DFT results

[r2SCAN meta-GGA] Ca2CuAlO5 (Ima2): volume = 11.6 Å³ per atom
[r2SCAN meta-GGA] Ti2Ta (P6/mmm): volume = 17.7 Å³ per atom
[r2SCAN meta-GGA] CsPuF5 (C2/c): volume = 26.7 Å³ per atom
[r2SCAN+rVV10] BaPdPtSb2 (I4/mmm): volume = 24.3 Å³ per atom
[PBEsol+D3] chalcopyrite zinc tin phosphide: volume = 22.1 Å³ per atom
[DFT-LDA] Hf2ZrSi2Se (Pmmn): volume = 17.2 Å³ per atom
[r2SCAN+rVV10] Ag15AuSn8Te16Se8 (P1): volume = 30.9 Å³ per atom
[SevenNet-0 (machine-learned potential)] RhCo3Ni2Ga6 (I4/mmm), biaxial ε_∥ = +1.5%, (110) plane: volume = 12.5 Å³ per atom